Computed values

Compound; Space group; Functional; Convex hull distance ΔE_hull [meV/atom]; Atomization energy per atom [eV atom⁻¹]; Density of states at the Fermi energy [per eV per atom]; Unrenormalized Sommerfeld coefficient γ0 [mJ/(mol K²)]; Theoretical density [g/cc]
rhombohedral ZnMn2C; No. 166; r²SCAN; 28; 3.96; 0.48; 4.48; 6.88
tetragonal CoMg2LaSr; No. 123; r²SCAN; 98; 2.77; 0.52; 6.10; 3.92
tetragonal Ga3Rh2; No. 139; r²SCAN; 103; 4.43; 0.59; 7.00; 9.83
tetragonal Pd4MgSr2As3; No. 115; r²SCAN; 72; 3.87; 0.47; 11.0; 7.05